First-principles data

Crystal, Symmetry, Functional, Result
YSc2GaO, P4/mmm, SevenNet-l3i5 (machine-learned potential), unit cell volume (Z = 1) 92.53 Å³
HgZnSeTe, "P3m1, no. 156", DFT (PBEsol), cell volume 112.9 Å³; number of formula units Z 1
Ag2VPO6, "C2/m, no. 12", HSE06 hybrid DFT, unit-cell volume (Z = 4) 504.3 Å³
Pa3UO8, "R-3m, no. 166", r2SCAN meta-GGA, "volume of the unit cell (hexagonal axes, Z = 3) 491.0 Å³"
MgZnSSe, P3m1, DFT (PBE), conventional cell volume 373.8 Å³; number of formula units Z 4
CoNi3Ge2Si2, "Pm, no. 6", DFT (PBE), conventional cell volume 102.6 Å³; number of atoms in the cell 8; volume per atom 12.83 Å³
Ti3Te2, "I4/mmm, no. 139", DFT-LDA, volume of the unit cell (10 atoms) 208.3 Å³; volume per atom 20.83 Å³
NaMoO3, Pm-3m, r2SCAN meta-GGA, cell volume V 57.80 Å³; number of formula units Z 1